Simulation summary

B2 IrAl (Pm-3m, no. 221) was studied in SCAN, where its unit cell volume (2 atoms) equals 26.16 Å³.

Within PET-MAD-S 1.6 (machine-learned potential), orthorhombic SnSi3 (Fmm2, no. 42) is found to have a volume of the unit cell of 396.2 Å³ and a number of atoms in the cell of 16.

Within r2SCAN+rVV10, tetragonal InBF4 (I4_1/amd, no. 141) is found to have a conventional cell volume of 386.9 Å³ and a number of atoms in the cell of 24.

orthorhombic MnCr6Al6 (Immm, no. 71) was studied in PET-OMat-S (machine-learned potential), where its unit-cell volume (Z = 2) equals 366.5 Å³.

Within AM05, tetragonal Hf3ZrCN2 (I4mm, no. 107) is found to have a volume of the unit cell of 186.9 Å³ and a number of formula units Z of 2.

orthorhombic Y4Rh4Si7 (Cmme, no. 67) was studied in r2SCAN, where its conventional cell volume (Z = 4) equals 1082 Å³.

Within HSE06, rock-salt LaAs (Fm-3m, no. 225) is found to have a cell volume (8 atoms) of 236.3 Å³.

Within PBEsol, cubic Hf4Zr4MoW3Ir4 (P-43m, no. 215) is found to have a volume of the unit cell of 277.3 Å³ and a number of atoms in the cell of 16.

monoclinic Ni2WMoO8 (C2/m, no. 12) was studied in PBE+U, where its volume of the unit cell equals 613.9 Å³ and its number of formula units Z equals 4.

Within PBEsol, cubic Ba2ZrTiO6 (Fm-3m, no. 225) is found to have a volume of the unit cell (40 atoms) of 540.5 Å³.

Within r2SCAN+U, AlTi2O5 (Cmc21) is found to have a unit cell volume (Z = 4) of 351.4 Å³.

Within r2SCAN+rVV10, Ti5C3O2 (R-3m) is found to have a cell volume V (hexagonal axes, 30 atoms) of 299.4 Å³ and a volume per atom of 9.980 Å³.

Within PBEsol, trigonal ZrSiC2 (P3m1, no. 156) is found to have a unit cell volume of 52.71 Å³ and a number of formula units Z of 1.

Within r2SCAN, monoclinic IrPdGeSi (Pm, no. 6) is found to have a cell volume of 121.4 Å³ and a number of formula units Z of 2.

Within PBEsol, Zr2Au (C2/m) is found to have a unit cell volume of 244.1 Å³ and a number of formula units Z of 4.

monoclinic Pd2AuIn4 (C2/m, no. 12) was studied in vdW-DF3-opt1, where its unit cell volume (14 atoms) equals 299.1 Å³ and its volume per atom equals 21.37 Å³.